SrIn$_{2}$ intermetallic (P6$_{3}$/mmc, hexagonal) by DFT-r2SCAN → volume of the unit cell (Z = 2) 178.8 Å³, volume per atom 29.80 Å³
Y$_{4}$Ag$_{3}$In intermetallic (P4/mmm, tetragonal) by PET-MAD-S 1.6 (machine-learned potential) → cell volume V (Z = 1) 197.1 Å³
Bi$_{2}$CuCoO$_{6}$ (bismuth copper cobalt oxide) (P2$_{1}$/m, monoclinic) by r2SCAN+U+rVV10 → conventional cell volume 263.0 Å³, number of formula units Z 2
PrMg intermetallic (Pm-3m, cubic) by DFT-r2SCAN → unit cell volume 60.32 Å³, number of formula units Z 1, volume per atom 30.16 Å³
Cu$_{3}$Se$_{2}$ (copper selenide) (R32, rhombohedral) by MACE-MPA-0 (machine-learned potential) → unit-cell volume (hexagonal axes, 15 atoms) 261.7 Å³
rock-salt NTh by CHGNet 0.3.0 (machine-learned potential) → unit-cell volume (8 atoms) 138.3 Å³
Ge$_{3}$S$_{6}$Se$_{2}$Sn (P1, triclinic) by DFT-PBEsol → volume of the conventional unit cell 305.6 Å³, number of formula units Z 1, volume per atom 25.46 Å³
Al$_{2}$GaIr$_{2}$PdTi$_{3}$ (Amm2, orthorhombic) by DFT (LDA) → volume of the conventional unit cell (Z = 2) 264.2 Å³, volume per atom 14.68 Å³